DFT-r2SCAN gives Ga2Pb2S5 in #61 a mean Bader basin volume (Pb) of 24.9 Å³, a mean Bader basin volume (Ga) of 12.3 Å³ and a mean Bader basin volume (S) of 27.6 Å³.
DFT-r2SCAN predicts that Zn4Sr3Ba in #123 has a mean Bader basin volume (Ba) of 30.2 Å³, a mean Bader basin volume (Sr) of 22.5 Å³ and a mean Bader basin volume (Zn) of 36.5 Å³.
DFT-r2SCAN predicts that Pd2ScSb in #139 has a mean Bader basin volume (Sc) of 10.6 Å³, a mean Bader basin volume (Pd) of 19.1 Å³ and a mean Bader basin volume (Sb) of 22.1 Å³.
DFT-r2SCAN predicts that Cu2NaK3F9 in #164 has a mean Bader basin volume (K) of 17.9 Å³, a mean Bader basin volume (Na) of 7.2 Å³, a mean Bader basin volume (Cu) of 7.6 Å³ and a mean Bader basin volume (F) of 13.8 Å³.
DFT-r2SCAN predicts that RaLiBS3 in #14 has a mean Bader basin volume (Li) of 3.7 Å³, a mean Bader basin volume (Ra) of 30.6 Å³, a mean Bader basin volume (B) of 4.4 Å³ and a mean Bader basin volume (S) of 32.5 Å³.
r²SCAN+U predicts that WCs2OF5 in #107 has a mean Bader basin volume (Cs) of 35.9 Å³, a mean Bader basin volume (W) of 9.7 Å³, a mean Bader basin volume (O) of 18.3 Å³ and a mean Bader basin volume (F) of 16.6 Å³.
DFT-r2SCAN gives Fe3Co in R-3m a mean Bader basin volume (Fe) of 11.3 Å³ and a mean Bader basin volume (Co) of 11.8 Å³.
r²SCAN+rVV10 predicts that NH4CdPO4·H2O in #62 has a mean Bader basin volume (N) of 16.8 Å³, a mean Bader basin volume (H) of 2.3 Å³, a mean Bader basin volume (Cd) of 14.2 Å³, a mean Bader basin volume (P) of 2.8 Å³ and a mean Bader basin volume (O) of 15.8 Å³.